Simulation summary

DFT-r2SCAN run on MgPt₆Al (P4/mmm) finished: intrinsic resistivity at 300 K = 19.1 μΩ·cm
DFT-PBEsol run on ordered Sr₀.₅Ca₁.₅Li (P4mm), lattice parameters set to SrCa₃Zn₂ values finished: intrinsic resistivity at 300 K = 19.6 μΩ·cm
DFT-r2SCAN run on Ir2ZnGa (Fm-3m) finished: intrinsic resistivity at 300 K = 2.9 μΩ·cm
DFT-PBEsol run on PdTeSe (P3m1) finished: intrinsic resistivity at 300 K = 19.9 μΩ·cm
DFT-PBEsol run on YHf₂N₃ (P3̄m1) finished: intrinsic resistivity at 300 K = 12.8 μΩ·cm
DFT-r2SCAN run on Ba₃Al₂Ge₂ (Immm) finished: intrinsic resistivity at 300 K = 100.0 μΩ·cm
DFT-r2SCAN run on ordered Mo₀.₁₂₅W₀.₈₇₅ (P4/mmm) finished: intrinsic resistivity at 300 K = 5.7 μΩ·cm
DFT-r2SCAN run on VCr₂Si₆ (I4/mmm) finished: intrinsic resistivity at 300 K = 32.8 μΩ·cm
DFT-r2SCAN run on ScMg2AlB8 (P6/mmm) finished: intrinsic resistivity at 300 K = 8.8 μΩ·cm
DFT-PBEsol run on LiCuSb (F4̄3m) finished: intrinsic resistivity at 300 K = 7.7 μΩ·cm
DFT-r2SCAN run on ordered Ta₀.₅Nb₀.₅C (P4/mmm) finished: intrinsic resistivity at 300 K = 22.0 μΩ·cm
DFT-r2SCAN run on TaPt₃ (Pmmn) finished: intrinsic resistivity at 300 K = 33.0 μΩ·cm
DFT-PBEsol run on NbMoAg2Al4 (P-4m2) finished: intrinsic resistivity at 300 K = 49.2 μΩ·cm
DFT-PBEsol run on BaTi₂N₃ (Immm), lattice parameters set to CaTi₂N₃ values finished: intrinsic resistivity at 300 K = 22.8 μΩ·cm
DFT-r2SCAN run on Y₃Pd₅ (Cmcm) finished: intrinsic resistivity at 300 K = 22.0 μΩ·cm
DFT-r2SCAN run on Mg₆Cu₁₆Si₇ (Fm3̄m) finished: intrinsic resistivity at 300 K = 12.0 μΩ·cm